Calculated properties

Task: estimate the DFT (PBEsol) result for AlGa2Pt2Zn2 in R-3m.
Answer: formation energy per atom -0.4 eV atom⁻¹

Task: estimate the DFT (PBEsol) result for Hg7S6Te in R-3m.
Answer: formation energy per atom -0.1 eV atom⁻¹

Task: estimate the r²SCAN-L result for AgFePt6 in P4/mmm (remark: doubtful: it includes the strain energy of another functional's geometry).
Answer: formation energy per atom -0.1 eV atom⁻¹

Q: What does r²SCAN+rVV10 give for P2SSe3Sn6 in C2/m?
A: The formation energy per atom is -0.3 eV atom⁻¹.

Task: estimate the r²SCAN+U result for Co2MnO6Si in P2/c.
Answer: formation energy per atom -2.0 eV atom⁻¹

Q: What does DFT (r2SCAN) give for Cu3Ga8Mg3 in Immm?
A: The formation energy per atom is -0.1 eV atom⁻¹.

Task: estimate the hybrid DFT (HSE06) result for TaSn in P6/mmm (remark: doubtful: it includes the strain energy of another functional's geometry).
Answer: formation energy per atom 0.0 eV atom⁻¹

Q: What does PET-OMat-S (machine-learned potential) give for NiAg4Al5 in P4/mmm?
A: The formation energy per atom is -0.1 eV atom⁻¹.

Q: What does r²SCAN+rVV10 give for Bi8S3 in R-3m?
A: The formation energy per atom is -0.2 eV atom⁻¹.

Q: What does DFT (r2SCAN) give for Hf3Sn2S8 in C2/m?
A: The formation energy per atom is -1.3 eV atom⁻¹.

Q: What does r²SCAN+rVV10 give for AgPtSe4 in Imma?
A: The formation energy per atom is -0.2 eV atom⁻¹.

Q: What does DFT (r2SCAN) give for CrKLiO4 in Pna21?
A: The formation energy per atom is -2.2 eV atom⁻¹.

Q: What does AM05 give for Ga3Ir3LiMg2Ni3 in Imm2 (remark: doubtful: it includes the strain energy of another functional's geometry)?
A: The formation energy per atom is -0.4 eV atom⁻¹.

Q: What does DFT (PBEsol) give for Ni6Au2Sn7Pb5 in Pm?
A: The formation energy per atom is -0.1 eV atom⁻¹.

Task: estimate the HSEsol result for Heusler MnRh2Sn.
Answer: formation energy per atom -0.8 eV atom⁻¹

Q: What does r²SCAN+U give for F6FeNaSr in P212121?
A: The formation energy per atom is -3.3 eV atom⁻¹.